Simulation summary

r²SCAN + SOC predicts that electrons as charge carriers in InSbSe₂ in R-3m (remark: The undoped crystal's own electrons and holes change the coefficient by 10 μV/K or more up to 10²⁰ per cm³ at 300 K, up to 10²⁰ at 600 K and up to 10²⁰ at 900 K, and the second set's often at heavier doping and lower temperature too. Those values, of which some even have their sign reversed, hang on the overlap, and on giving electrons and holes the same relaxation time. r2SCAN can close a real gap. HSE06 gives these bands no gap) has a Seebeck coefficient (1e+18 cm⁻³ doping, 900 K) of 31 uV/K, a Seebeck coefficient (1e+19 cm⁻³ doping, 900 K) of 26 uV/K, a Seebeck coefficient (1e+20 cm⁻³ doping, 900 K) of -21 uV/K and a Seebeck coefficient (1e+21 cm⁻³ doping, 900 K) of -94 uV/K.

r²SCAN + SOC predicts that electrons as charge carriers in La₃ONSe₂ in C2/m has a Seebeck coefficient (1e+18 cm⁻³ doping, 900 K) of -699 uV/K, a Seebeck coefficient (1e+19 cm⁻³ doping, 900 K) of -502 uV/K, a Seebeck coefficient (1e+20 cm⁻³ doping, 900 K) of -308 uV/K and a Seebeck coefficient (1e+21 cm⁻³ doping, 900 K) of -133 uV/K.

HSE06 + SOC gives electrons as charge carriers in akimotoite (MgSiO₃) a Seebeck coefficient (1e+18 cm⁻³ doping, 900 K) of -518 uV/K, a Seebeck coefficient (1e+19 cm⁻³ doping, 900 K) of -322 uV/K and a Seebeck coefficient (1e+20 cm⁻³ doping, 900 K) of -143 uV/K.

r²SCAN + SOC predicts that electrons as charge carriers in YBiTeO₆ in P-31c has a Seebeck coefficient (1e+18 cm⁻³ doping, 900 K) of -706 uV/K, a Seebeck coefficient (1e+19 cm⁻³ doping, 900 K) of -509 uV/K, a Seebeck coefficient (1e+20 cm⁻³ doping, 900 K) of -316 uV/K and a Seebeck coefficient (1e+21 cm⁻³ doping, 900 K) of -136 uV/K.

r²SCAN + SOC predicts that electrons as charge carriers in ZnBeSe₂ in I-42d has a Seebeck coefficient (1e+18 cm⁻³ doping, 900 K) of -596 uV/K, a Seebeck coefficient (1e+19 cm⁻³ doping, 900 K) of -401 uV/K, a Seebeck coefficient (1e+20 cm⁻³ doping, 900 K) of -224 uV/K and a Seebeck coefficient (1e+21 cm⁻³ doping, 900 K) of -109 uV/K.

r²SCAN + SOC gives positive charge carriers (holes) in CaAg₂SnS₄ in I-42m a Seebeck coefficient (1e+18 cm⁻³ doping, 900 K) of 800 uV/K, a Seebeck coefficient (1e+19 cm⁻³ doping, 900 K) of 604 uV/K, a Seebeck coefficient (1e+20 cm⁻³ doping, 900 K) of 407 uV/K and a Seebeck coefficient (1e+21 cm⁻³ doping, 900 K) of 220 uV/K.

r²SCAN + SOC gives electrons in BaIn2(P2O7)2 in C2/c a Seebeck coefficient (1e+18 cm⁻³ doping, 900 K) of -550 uV/K, a Seebeck coefficient (1e+19 cm⁻³ doping, 900 K) of -354 uV/K and a Seebeck coefficient (1e+20 cm⁻³ doping, 900 K) of -169 uV/K.

HSE06 + SOC predicts that electrons in ZnInGaSe4 in I-4 has a Seebeck coefficient (1e+18 cm⁻³ doping, 900 K) of -406 uV/K, a Seebeck coefficient (1e+19 cm⁻³ doping, 900 K) of -217 uV/K and a Seebeck coefficient (1e+20 cm⁻³ doping, 900 K) of -80 uV/K.

r²SCAN + SOC gives holes in AlSiP3 in Pnma (remark: The undoped crystal's own electrons and holes change the coefficient by 10 μV/K or more up to 10¹⁸ per cm³ at 600 K and up to 10¹⁹ at 900 K, and the second set's often at heavier doping and lower temperature too. Those values hang on the gap, and on giving electrons and holes the same relaxation time. r2SCAN usually makes a gap too narrow. HSE06 gives these bands a gap of 0.87 eV) a Seebeck coefficient (1e+18 cm⁻³ doping, 900 K) of 14 uV/K, a Seebeck coefficient (1e+19 cm⁻³ doping, 900 K) of 322 uV/K, a Seebeck coefficient (1e+20 cm⁻³ doping, 900 K) of 232 uV/K and a Seebeck coefficient (1e+21 cm⁻³ doping, 900 K) of 58 uV/K.

r²SCAN + SOC predicts that electrons as charge carriers in CaGa₂As₂O₇ in R32 has a Seebeck coefficient (1e+18 cm⁻³ doping, 900 K) of -743 uV/K, a Seebeck coefficient (1e+19 cm⁻³ doping, 900 K) of -544 uV/K, a Seebeck coefficient (1e+20 cm⁻³ doping, 900 K) of -346 uV/K and a Seebeck coefficient (1e+21 cm⁻³ doping, 900 K) of -145 uV/K.

r²SCAN + SOC predicts that positive charge carriers (holes) in YNbRh₂Sb₂ in Pmn2₁ (remark: The undoped crystal's own electrons and holes change the coefficient by 10 μV/K or more up to 10¹⁸ per cm³ at 600 K and up to 10¹⁹ at 900 K, and the second set's often at heavier doping and lower temperature too. Those values hang on the gap, and on giving electrons and holes the same relaxation time. HSE06 gives these bands a gap of 1.07 eV) has a Seebeck coefficient (1e+18 cm⁻³ doping, 900 K) of 72 uV/K, a Seebeck coefficient (1e+19 cm⁻³ doping, 900 K) of 422 uV/K, a Seebeck coefficient (1e+20 cm⁻³ doping, 900 K) of 297 uV/K and a Seebeck coefficient (1e+21 cm⁻³ doping, 900 K) of 152 uV/K.

HSE06 + SOC gives positive charge carriers (holes) in monoclinic LiYO₂ in P2₁/c a Seebeck coefficient (1e+18 cm⁻³ doping, 900 K) of 839 uV/K, a Seebeck coefficient (1e+19 cm⁻³ doping, 900 K) of 641 uV/K, a Seebeck coefficient (1e+20 cm⁻³ doping, 900 K) of 442 uV/K and a Seebeck coefficient (1e+21 cm⁻³ doping, 900 K) of 244 uV/K.

r²SCAN + SOC predicts that holes in defect chalcopyrite HgGa2Te4 in I-4 (remark: The undoped crystal's own electrons and holes change the coefficient by 10 μV/K or more up to 10¹⁸ per cm³ at 900 K, and the second set's often at heavier doping and lower temperature too. Those values hang on the gap, and on giving electrons and holes the same relaxation time. r2SCAN usually makes a gap too narrow. HSE06 gives these bands a gap of 1.25 eV) has a Seebeck coefficient (1e+18 cm⁻³ doping, 900 K) of 530 uV/K, a Seebeck coefficient (1e+19 cm⁻³ doping, 900 K) of 417 uV/K, a Seebeck coefficient (1e+20 cm⁻³ doping, 900 K) of 241 uV/K and a Seebeck coefficient (1e+21 cm⁻³ doping, 900 K) of 103 uV/K.

r²SCAN + SOC gives electrons as charge carriers in Sc₂Ti₂O₇ in C2/m a Seebeck coefficient (1e+18 cm⁻³ doping, 900 K) of -850 uV/K, a Seebeck coefficient (1e+19 cm⁻³ doping, 900 K) of -652 uV/K, a Seebeck coefficient (1e+20 cm⁻³ doping, 900 K) of -454 uV/K and a Seebeck coefficient (1e+21 cm⁻³ doping, 900 K) of -256 uV/K.

HSE06 + SOC gives electrons as charge carriers in Ta₂NiRuSn₂ in I-42d a Seebeck coefficient (1e+18 cm⁻³ doping, 900 K) of -232 uV/K, a Seebeck coefficient (1e+19 cm⁻³ doping, 900 K) of -400 uV/K, a Seebeck coefficient (1e+20 cm⁻³ doping, 900 K) of -249 uV/K and a Seebeck coefficient (1e+21 cm⁻³ doping, 900 K) of -94 uV/K.

HSE06 + SOC predicts that positive charge carriers (holes) in BaTe₃O₈ in C2/c has a Seebeck coefficient (1e+18 cm⁻³ doping, 900 K) of 765 uV/K, a Seebeck coefficient (1e+19 cm⁻³ doping, 900 K) of 567 uV/K, a Seebeck coefficient (1e+20 cm⁻³ doping, 900 K) of 368 uV/K and a Seebeck coefficient (1e+21 cm⁻³ doping, 900 K) of 170 uV/K.

r²SCAN + SOC predicts that positive charge carriers (holes) in MgCuAs in P4/nmm (remark: The undoped crystal's own electrons and holes change the coefficient by 10 μV/K or more up to 10¹⁹ per cm³ at 300 K, up to 10²⁰ at 600 K and up to 10²⁰ at 900 K, and the second set's often at heavier doping and lower temperature too. Those values hang on the gap, and on giving electrons and holes the same relaxation time. r2SCAN usually makes a gap too narrow. HSE06 gives these bands a gap of 0.16 eV) has a Seebeck coefficient (1e+18 cm⁻³ doping, 900 K) of 52 uV/K, a Seebeck coefficient (1e+19 cm⁻³ doping, 900 K) of 69 uV/K, a Seebeck coefficient (1e+20 cm⁻³ doping, 900 K) of 152 uV/K and a Seebeck coefficient (1e+21 cm⁻³ doping, 900 K) of 74 uV/K.

HSE06 + SOC predicts that electrons as charge carriers in SrZn₂O₃ in Immm has a Seebeck coefficient (1e+18 cm⁻³ doping, 900 K) of -487 uV/K, a Seebeck coefficient (1e+19 cm⁻³ doping, 900 K) of -292 uV/K and a Seebeck coefficient (1e+20 cm⁻³ doping, 900 K) of -121 uV/K.

HSE06 + SOC gives electrons as charge carriers in tetragonal WSi₂ in I4/mmm a Seebeck coefficient (1e+18 cm⁻³ doping, 900 K) of 0 uV/K, a Seebeck coefficient (1e+19 cm⁻³ doping, 900 K) of 0 uV/K, a Seebeck coefficient (1e+20 cm⁻³ doping, 900 K) of 0 uV/K and a Seebeck coefficient (1e+21 cm⁻³ doping, 900 K) of -6 uV/K.

r²SCAN + SOC gives electrons as charge carriers in ScIn₃S₆ in R3 a Seebeck coefficient (1e+18 cm⁻³ doping, 900 K) of -620 uV/K, a Seebeck coefficient (1e+19 cm⁻³ doping, 900 K) of -423 uV/K, a Seebeck coefficient (1e+20 cm⁻³ doping, 900 K) of -239 uV/K and a Seebeck coefficient (1e+21 cm⁻³ doping, 900 K) of -112 uV/K.

r²SCAN + SOC predicts that electrons in SnS2 in R-3m has a Seebeck coefficient (1e+18 cm⁻³ doping, 900 K) of -673 uV/K, a Seebeck coefficient (1e+19 cm⁻³ doping, 900 K) of -475 uV/K, a Seebeck coefficient (1e+20 cm⁻³ doping, 900 K) of -279 uV/K and a Seebeck coefficient (1e+21 cm⁻³ doping, 900 K) of -104 uV/K.

HSE06 + SOC gives electrons as charge carriers in Ba₂CaIn₂O₆ in I4/mmm a Seebeck coefficient (1e+18 cm⁻³ doping, 900 K) of -518 uV/K, a Seebeck coefficient (1e+19 cm⁻³ doping, 900 K) of -323 uV/K and a Seebeck coefficient (1e+20 cm⁻³ doping, 900 K) of -145 uV/K.

r²SCAN + SOC predicts that holes in Cu2ZnGeTe4 in I-4 (remark: The undoped crystal's own electrons and holes change the coefficient by 10 μV/K or more up to 10²⁰ per cm³ at 300 K, up to 10²⁰ at 600 K and up to 10²⁰ at 900 K, and the second set's often at heavier doping and lower temperature too. Those values, of which some even have their sign reversed, hang on the overlap, and on giving electrons and holes the same relaxation time. r2SCAN can close a real gap. HSE06 gives these bands a gap of 0.37 eV) has a Seebeck coefficient (1e+18 cm⁻³ doping, 900 K) of -4 uV/K, a Seebeck coefficient (1e+19 cm⁻³ doping, 900 K) of 4 uV/K, a Seebeck coefficient (1e+20 cm⁻³ doping, 900 K) of 74 uV/K and a Seebeck coefficient (1e+21 cm⁻³ doping, 900 K) of 93 uV/K.

HSE06 + SOC predicts that holes in SrMgCr2O8 in P-3m1 has a Seebeck coefficient (1e+18 cm⁻³ doping, 900 K) of 754 uV/K, a Seebeck coefficient (1e+19 cm⁻³ doping, 900 K) of 556 uV/K, a Seebeck coefficient (1e+20 cm⁻³ doping, 900 K) of 359 uV/K and a Seebeck coefficient (1e+21 cm⁻³ doping, 900 K) of 173 uV/K.

HSE06 + SOC predicts that holes in Mg(BF4)2 in C2/m (remark: The holes are so heavy that they may hop rather than move in bands, which the calculation assumes) has a Seebeck coefficient (1e+18 cm⁻³ doping, 900 K) of 913 uV/K, a Seebeck coefficient (1e+19 cm⁻³ doping, 900 K) of 715 uV/K, a Seebeck coefficient (1e+20 cm⁻³ doping, 900 K) of 517 uV/K and a Seebeck coefficient (1e+21 cm⁻³ doping, 900 K) of 320 uV/K.

r²SCAN + SOC predicts that electrons in Ge2TeS2 in Cc has a Seebeck coefficient (1e+18 cm⁻³ doping, 900 K) of -724 uV/K, a Seebeck coefficient (1e+19 cm⁻³ doping, 900 K) of -531 uV/K, a Seebeck coefficient (1e+20 cm⁻³ doping, 900 K) of -335 uV/K and a Seebeck coefficient (1e+21 cm⁻³ doping, 900 K) of -146 uV/K.

HSE06 + SOC gives positive charge carriers (holes) in Ba₂MgAsP in Cmc2₁ a Seebeck coefficient (1e+18 cm⁻³ doping, 900 K) of 634 uV/K, a Seebeck coefficient (1e+19 cm⁻³ doping, 900 K) of 438 uV/K, a Seebeck coefficient (1e+20 cm⁻³ doping, 900 K) of 249 uV/K and a Seebeck coefficient (1e+21 cm⁻³ doping, 900 K) of 99 uV/K.

r²SCAN + SOC gives holes in AgHg2AlSe4 in I-42m (remark: The undoped crystal's own electrons and holes change the coefficient by 10 μV/K or more up to 10¹⁹ per cm³ at 600 K and up to 10²⁰ at 900 K, and the second set's often at heavier doping and lower temperature too. Those values, of which some even have their sign reversed, hang on the gap, and on giving electrons and holes the same relaxation time. r2SCAN usually makes a gap too narrow. HSE06 gives these bands a gap of 0.93 eV) a Seebeck coefficient (1e+18 cm⁻³ doping, 900 K) of -165 uV/K, a Seebeck coefficient (1e+19 cm⁻³ doping, 900 K) of 76 uV/K, a Seebeck coefficient (1e+20 cm⁻³ doping, 900 K) of 365 uV/K and a Seebeck coefficient (1e+21 cm⁻³ doping, 900 K) of 188 uV/K.

r²SCAN + SOC gives electrons in NaZnAs in P4/nmm (remark: The undoped crystal's own electrons and holes change the coefficient by 10 μV/K or more up to 10¹⁸ per cm³ at 900 K, and the second set's often at heavier doping and lower temperature too. Those values hang on the gap, and on giving electrons and holes the same relaxation time. r2SCAN usually makes a gap too narrow) a Seebeck coefficient (1e+18 cm⁻³ doping, 900 K) of -469 uV/K, a Seebeck coefficient (1e+19 cm⁻³ doping, 900 K) of -359 uV/K, a Seebeck coefficient (1e+20 cm⁻³ doping, 900 K) of -175 uV/K and a Seebeck coefficient (1e+21 cm⁻³ doping, 900 K) of -95 uV/K.

r²SCAN + SOC predicts that electrons in InGaSnF6 in P3m1 has a Seebeck coefficient (1e+18 cm⁻³ doping, 900 K) of -649 uV/K, a Seebeck coefficient (1e+19 cm⁻³ doping, 900 K) of -452 uV/K, a Seebeck coefficient (1e+20 cm⁻³ doping, 900 K) of -264 uV/K and a Seebeck coefficient (1e+21 cm⁻³ doping, 900 K) of -121 uV/K.

HSE06 + SOC predicts that positive charge carriers (holes) in Sr₂Zn₂Sb₂O in P6₃/mmc has a Seebeck coefficient (1e+18 cm⁻³ doping, 900 K) of 460 uV/K, a Seebeck coefficient (1e+19 cm⁻³ doping, 900 K) of 289 uV/K and a Seebeck coefficient (1e+20 cm⁻³ doping, 900 K) of 130 uV/K.

r²SCAN + SOC gives positive charge carriers (holes) in Cu₂InGaSe₄ in I-42m (remark: The undoped crystal's own electrons and holes change the coefficient by 10 μV/K or more up to 10¹⁹ per cm³ at 300 K, up to 10¹⁹ at 600 K and up to 10²⁰ at 900 K, and the second set's often at heavier doping and lower temperature too. Those values, of which some even have their sign reversed, hang on the gap, and on giving electrons and holes the same relaxation time. r2SCAN usually makes a gap too narrow. HSE06 gives these bands a gap of 0.78 eV) a Seebeck coefficient (1e+18 cm⁻³ doping, 900 K) of -68 uV/K, a Seebeck coefficient (1e+19 cm⁻³ doping, 900 K) of -7 uV/K, a Seebeck coefficient (1e+20 cm⁻³ doping, 900 K) of 267 uV/K and a Seebeck coefficient (1e+21 cm⁻³ doping, 900 K) of 158 uV/K.